Ti3CuC2 (P63/mmc)
functional: r²SCAN
unit cell volume: 144.2 Å³
number of formula units Z: 2